r2SCAN+U run on Cs2 F6 K1 Mn1 (I4/mmm) finished: elastic shear modulus = 18.6 GPa, modulus of elasticity in tension = 48.1 GPa, ν = 0.30, ρ = 4.26 g/cm3, bulk modulus = 39.1 GPa, universal anisotropy factor AU = 0.32; vs experimental value: density 4.24 g/cm³ (powder, pycnometry)
r2SCAN+D3(BJ) run on Al1 Ga2 Sb5 Y2 (R3m) finished: CBM effective mass = 0.08 m_e
DFT-r2SCAN run on Al5 Co6 W1 (Cmmm) finished: W 5d partial density of states at the Fermi level per eV per W atom = 0.47, Co 3d partial density of states at the Fermi level per eV per Co atom = 0.39, Al 3p partial density of states at the Fermi level per eV per Al atom = 0.15
DFT-r2SCAN run on Ni2 P4 Sr1 (013) (Fddd), no spin finished: specific surface energy = 0.8 J/m^2
DFT-r2SCAN run on Au1 Cu3 S2 (P1) finished: per-atom electron population of the occupied Cu(3d) states = 9.7, centre of gravity of the occupied Cu 3d states with respect to the top of the valence band = -2.46 eV, per-atom electron population of the occupied Au(5d) states = 9.6, centre of gravity of the occupied Au 5d states with respect to the top of the valence band = -4.39 eV, per-atom electron population of the occupied S(3p) states = 4.9, centre of gravity of the occupied S 3p states with respect to the top of the valence band = -4.82 eV
DFT-r2SCAN run on Ga1 Mg2 Sr2 (C2/c) (remark: metallic, and in good metals electrons carry most of the heat) finished: B/G ratio = 1.70, P-wave velocity VP = 3.96 km/s, vt = 2.27 km/s, Debye velocity = 2.53 km/s, ΘD = 239 K, minimum lattice thermal conductivity κ_min = 0.48 W/m·K
r2SCAN+rVV10 shifted to the HSE06 gap run on Ag1 La1 Se3 Sr1 (Pnma) finished: theoretical excess of the optical onset over the energy gap = 0.14 eV, direct-transition absorption onset at α = 10 × 10⁴ cm⁻¹ = 3.19 eV, direct optical absorption coefficient α at λ = 589 nm = 0.00 per μm, theoretical maximum power conversion efficiency of a 0.5 μm thick solar cell from direct absorption = 13.8 %
r2SCAN+rVV10 run on C₈H₉Cl₂NO₄ (P1̄) finished: elastic stiffness constant C44 = 6.3 GPa, elastic stiffness constant C55 = 16.6 GPa, elastic stiffness constant C66 = 9.9 GPa, elastic stiffness constant C14 = -0.5 GPa, elastic stiffness constant C15 = 0.1 GPa, elastic stiffness constant C16 = 11.3 GPa
r2SCAN+rVV10 run on Tl2CeGeS4 (P2/m) finished: Ge-site Vzz = 1.23 ×10²¹ V/m², electric field gradient asymmetry η at the germanium nucleus = 0.04, abs(CQ) for Ge = 5.83 MHz, highest-frequency Ge NQR line = 0.971 MHz
B1WC run on S1 Se3 Sn2 (Pmn2₁) finished: theoretical lowest direct band-gap energy E_dir = 1.435 eV
DFT-r2SCAN run on Sr3IrZn2 (Pnma) finished: ρλ figure of merit along the worst transport axis = 52.5 ×10⁻¹⁶ Ω m²
DFT-r2SCAN run on Ca1 Ga1 P1 (Pnma) finished: real part of the dielectric constant at a wavelength of 633 nm = 17, Im(ε) at 633 nm = 6.1
r2SCAN+rVV10 shifted to the HSE06 gap run on 1T-ZrS2 (P-3m1) finished: theoretical excess of the optical onset over the energy gap = 0.83 eV, direct-transition absorption onset at α = 10 × 10⁴ cm⁻¹ = 2.59 eV, direct optical absorption coefficient α at λ = 589 nm = 0.00 per μm, theoretical maximum power conversion efficiency of a 0.5 μm thick solar cell from direct absorption = 7.9 %
r2SCAN-L run on TaPt2 (Immm) finished: average DOS within approximately ±0.2 eV of the Fermi level = 0.556 states/eV per atom, average electron speed at the Fermi level = 5.742 10⁵ m/s
DFT-r2SCAN run on In2 N2 Sr1 (P6₃/mmc) finished: frequency of the strongest IR mode = 368 1/cm, integrated intensity of the strongest infrared absorption band = 3626 km/mol, combined IR intensity of all vibrational modes = 5684 km/mol, max. polar LO freq. = 515 1/cm
DFT-r2SCAN run on Ir5 Ni1 S8 (F4̄3m) finished: interband ε2 at 0.5 eV = 61, interband ε2 at 0.75 eV = 35, interband ε2 at 1 eV = 11, interband ε2 at 1.25 eV = 5.3, interband ε2 at 1.5 eV = 6.6, interband ε2 at 2 eV = 8.0